Simulation summary

Y2VO5 [C2/c], V 2p3/2 photoelectron line
functional: r2SCAN+U
binding energy with respect to the top of the valence band: 516.17 eV

ScGa7N8 [Cm], Ga 2p3/2 photoelectron line
functional: HSE06
binding energy with respect to the top of the valence band: 1112.13 eV